Simulation summary

formula  symmetry  method  result
rock-salt NaCl  Fm-3m  PET-MAD-S 1.6 (machine-learned potential)  unit cell volume 175.8 Å³; number of formula units Z 4; volume per atom 21.98 Å³
In17Mo2TcSbO36  P1  DFT-r2SCAN  volume of the conventional unit cell (57 atoms) 697.1 Å³; volume per atom 12.23 Å³
Li4Sr3Ge2N6  C2/m  DFT-r2SCAN  unit cell volume (30 atoms) 387.0 Å³
BaIn2F8  C2/m  DFT-r2SCAN  conventional cell volume (22 atoms) 284.0 Å³; volume per atom 12.91 Å³